Calculated properties

Crystal	Space group	Method	Result
CsCl-type RuSc	-	LDA	cell volume V (Z = 1) 31.01 Å³
TaMo3Se7Te	P3m1, no. 156	rev-vdW-DF2	cell volume V 257.2 Å³; number of formula units Z 1
IrPtNi2Si2	P4mm, no. 99	HSE06	unit cell volume (6 atoms) 73.72 Å³; volume per atom 12.29 Å³
La3InB	Pm-3m, no. 221	PBEsol	unit-cell volume (5 atoms) 145.9 Å³; volume per atom 29.18 Å³
VCu3	Fm-3m, no. 225	OFR2	conventional cell volume 188.6 Å³; number of formula units Z 4
CaAu3	Pm-3m, no. 221	PBE	volume of the conventional unit cell 81.32 Å³; number of atoms in the cell 4; volume per atom 20.33 Å³
InGaCuO4	R3m	PBE	unit cell volume (hexagonal axes) 253.4 Å³; number of atoms in the cell 21; volume per atom 12.07 Å³
LaH2F	P6/mmm, no. 191	SevenNet-l3i5 (machine-learned potential)	volume of the conventional unit cell 66.91 Å³; number of formula units Z 1; volume per atom 16.73 Å³